Calculated properties

compound & symmetry & system & theory & remark & result \\
\hline
Ba3Al2Bi4 & C2/c & - & r²SCAN+rVV10 & - & elastic constant C11 47.1 GPa; elastic constant C12 17.1 GPa; elastic constant C13 25.1 GPa; elastic constant C22 67.2 GPa; elastic constant C23 20.1 GPa; elastic constant C33 37.5 GPa \\
CuPd2Zr3 & Cmmm, orthorhombic & - & SevenNet-l3i5 (machine-learned potential) & doubtful: it relaxed to a cell whose proportions differ from the given one's by over 8% & compression modulus 137 GPa \\
NbSi3C4 & Amm2 & at 6 GPa & BEEF-vdW & - & DOS near EF (about ±0.2 eV) 0.281 states/eV per atom \\
Rh2MnTi (110) surface & P4/mmm, tetragonal & film thickness 4.3 Å & DFT-HSE06 & - & work function φ 4.4 eV \\
LaFClI & R3m, rhombohedral & ε_biax = +1.5% in the (0001) plane & DFT-PBEsol & - & computed E_gap 2.9 eV \\
A-lanthana & - & N_{O}-Y_{La} associate & DFT-r2SCAN & - & metastable charge-state transition level (0/+) referenced to the VBM 1.14 eV \\
GaSc4CSb & Cmcm, orthorhombic & - & DFT-r2SCAN & - & intensity reflection coefficient at 450 nm 43 %; intensity reflection coefficient at 550 nm 40 %; intensity reflection coefficient at 633 nm 46 %; intensity reflection coefficient at 650 nm 48 % \\
GaZnV6 & Amm2, orthorhombic & - & DFT-r2SCAN & - & elastic shear modulus 63.2 GPa; modulus of elasticity 167 GPa; Poisson ratio (ν) 0.32; ρ 6.78 g/cm³; bulk modulus B 151 GPa; universal anisotropy factor AU 0.43 \\
CdHgTe2 & Pbcn, orthorhombic & - & r²SCAN+rVV10 & - & ∂Eg/∂p -174 meV/GPa; computed bandgap volume deformation potential αV 3.71 eV; computed change in the smallest direct energy gap per unit volumetric strain 3.69 eV; bulk modulus B 21.3 GPa \\
Y3ZnN & P4/mmm & - & SevenNet-0 (machine-learned potential) & - & arithmetic mean of the Voigt and Reuss shear moduli 21.40 GPa; aggregate Young's modulus Y (VRH) 57.56 GPa; C11 85.04 GPa; C12 43.59 GPa; C13 50.08 GPa; C33 105.0 GPa \\
indium & Fddd, orthorhombic & - & DFT-r2SCAN & - & ΔEf 0.0 eV/atom \\
Os2Np & Fd-3m, cubic & - & DFT-r2SCAN & - & interband imaginary permittivity ε″ at 0.5 eV 104; interband imaginary permittivity ε″ at 0.75 eV 78; interband imaginary permittivity ε″ at 1 eV 60; interband imaginary permittivity ε″ at 1.25 eV 53; interband imaginary permittivity ε″ at 1.5 eV 65; interband imaginary permittivity ε″ at 2 eV 34 \\